First-principles data

Within r2SCAN+rVV10, Cl4 Cs2 Pu1 (#139) is found to have a computed whole band gap of the insulating spin of 5.66 eV.
Ce6 O12 W1 (#148) was studied in r2SCAN+U, where its computed whole band gap of the insulating spin equals 4.36 eV.
Within r2SCAN+rVV10, Rb2Cu2VTe4 (C222) is found to have a computed whole band gap of the insulating spin of 1.24 eV.